Q: What does LDA give for SrCaAsBr (P4/mmm)?
A: The unit cell volume is 108.5 Å³ and the number of formula units Z is 1.

Q: What does PBE give for tetragonal La$_{2}$InSn$_{2}$ (P4/mbm, no. 127)?
A: The cell volume V is 307.6 Å³ and the number of formula units Z is 2.

Q: What does r2SCAN give for Rh3As2Se4 (Pbca)?
A: The volume of the conventional unit cell is 648.0 Å³ and the number of formula units Z is 4.

Q: What does r2SCAN give for orthorhombic InGa$_{4}$As$_{5}$ (Imm2, no. 44)?
A: The unit-cell volume (20 atoms) is 476.3 Å³.

Task: estimate the TM result for hexagonal calcium selenide (P6$_{3}$/mmc, no. 194).
Answer: cell volume 104.7 Å³ and number of formula units Z 2

Task: estimate the PBEsol result for rhombohedral Mg$_{2}$HgO$_{3}$ (R$\bar{3}$m, no. 166).
Answer: volume of the conventional unit cell (hexagonal axes, Z = 3) 212.1 Å³

Q: What does r2SCAN+U give for trigonal Mg$_{2}$MnO$_{3}$ (P$\bar{3}$m1, no. 164)?
A: The conventional cell volume is 59.16 Å³, the number of atoms in the cell is 6 and the volume per atom is 9.860 Å³.

Q: What does r2SCAN give for rhombohedral Ba$_{2}$Pt$_{3}$Cd$_{14}$ (R$\bar{3}$m, no. 166)?
A: The volume of the conventional unit cell (hexagonal axes) is 1279 Å³, the number of formula units Z is 3 and the volume per atom is 22.44 Å³.